Simulation summary

According to HSE06 hybrid DFT, Au<sub>2</sub>AgAl (#166) has a unit cell volume (hexagonal axes) of 205.7 Å³, a number of formula units Z of 3 and a volume per atom of 17.14 Å³.

According to GGA-PBEsol, ordered Cd<sub>0.125</sub>Zn<sub>0.875</sub>Te (#160) has a unit cell volume (hexagonal axes, 48 atoms) of 1377 Å³.